Computed values

Pd2Au3AgIn3 (P-62m), neutral In-on-Au antisite, 27-atom cell, from the pure elements / r2SCAN meta-GGA (remark: doubtful) / formation energy: -0.10 eV
Mg2CrRh5B2 (#127), neutral B vacancy (V_{B}), B-rich / r2SCAN meta-GGA / formation energy: 1.69 eV
MgMnPd14 (#123), neutral Mn-on-Pd antisite (Mn_{Pd}) (site 1 of 5), 32-atom cell, from the pure elements / OFR2 (remark: doubtful: it includes the strain energy of another functional's geometry) / formation energy: -0.89 eV
YMo6Te8 (#148), neutral Te vacancy (V_{Te}), site 6c at 0 0 0.24, Te-rich / r2SCAN+rVV10 / formation energy: 2.39 eV
HgCd4Se5 (R3m), neutral Se vacancy, site 3a at 0 0 0.65, Se-rich / r2SCAN+rVV10 / formation energy: 1.78 eV
BaPtAl2 (#160), neutral Ba vacancy (V_{Ba}), 32-atom cell, from the pure elements / rev-vdW-DF2 (remark: doubtful: it includes the strain energy of another functional's geometry) / formation energy: 2.31 eV
Ba3SrN2F2 (#8), neutral N vacancy (V_{N}), site 2a at 0.61 0 0.87, N-rich / r2SCAN meta-GGA / formation energy: 2.41 eV
PtNb2S6, neutral S vacancy (V_{S}) (site 1 of 3) in a sheet, 27-atom cell, from the pure elements / HSE06 hybrid DFT (remark: doubtful: it includes the strain energy of another functional's geometry) / formation energy: 2.62 eV
Ca3InO (#221), neutral In vacancy (V_{In}), 35-atom cell, from the pure elements / r2SCAN+D4 / formation energy: 1.92 eV
Zr3TiSeTe7 (#156), neutral Ti-on-Te antisite (Ti_{Te}) (site 6 of 7), 36-atom cell, from the pure elements / DFT-LDA (remark: doubtful: it includes the strain energy of another functional's geometry) / formation energy: 3.66 eV
Zr3PdCu2Al3 (#157), neutral Zr-on-Al antisite (Zr_{Al}), 27-atom cell, from the pure elements / rVV10 (remark: doubtful: it includes the strain energy of another functional's geometry) / formation energy: 2.24 eV
Ga2NP (#8), neutral Ga vacancy (V_{Ga}) (site 1 of 4), 32-atom cell, from the pure elements / SCAN+rVV10 (remark: doubtful: it includes the strain energy of another functional's geometry) / formation energy: 2.77 eV
TaW3S7Se (#8), neutral native W interstitial (W_{i}), 24-atom cell, from the pure elements / rVV10 (remark: doubtful: the cells may differ in a second way, such as a distortion that only some of them made, so their differences needn't come from the stated change) / formation energy: 2.00 eV
La5Ag2In (#140), neutral La vacancy (V_{La}) (14-fold site), 32-atom cell, from the pure elements / r2SCAN+D4 / formation energy: 1.33 eV
MgSc2Al9 (#123), neutral Al-on-Sc antisite (Al_{Sc}), 48-atom cell, from the pure elements / DFT (PBEsol) / formation energy: 2.23 eV
HfZr2B6 (#162), neutral Zr vacancy (V_{Zr}), 27-atom cell, from the pure elements / SG4 (remark: doubtful: it includes the strain energy of another functional's geometry) / formation energy: 6.42 eV
K2NbRuO6 (#225), neutral H at an interstitial site (H_{i}), 40-atom cell, from the pure elements / mBEEF (remark: doubtful: it includes the strain energy of another functional's geometry) / formation energy: -0.42 eV
In2Ga2Al3N7 (R3m), neutral In vacancy (site 1 of 2), 42-atom cell, from the pure elements / PET-OMat-S (machine-learned potential) / formation energy: 5.35 eV
Ta2TiC2Si (I4mm), neutral Ta vacancy (5-fold site), 30-atom cell, from the pure elements / DFT (PBEsol) / formation energy: 7.84 eV
Ba3In(BO3)3 (R-3), neutral B vacancy, B-rich / r2SCAN meta-GGA / formation energy: 9.18 eV
Sc2In2S (R-3m), neutral In vacancy, In-rich / r2SCAN meta-GGA / formation energy: 1.81 eV
YSc6InN8 (#160), neutral In-on-Sc antisite (In_{Sc}) (site 3 of 6), 48-atom cell, from the pure elements / MACE-MPA-0 (machine-learned potential) / formation energy: 4.45 eV
Zr4NbC5 (R-3m), neutral Zr vacancy (site 1 of 2), 30-atom cell, from the pure elements / MACE-MPA-0 (machine-learned potential) / formation energy: 7.25 eV
In3GaPAs3 (#1), neutral In-on-P antisite (In_{P}), 32-atom cell, from the pure elements / r2SCAN meta-GGA / formation energy: 2.58 eV